First-principles data

crystal  space group  theory  calculated band gap [eV]
Na2Te5  P-1  HSE  0.67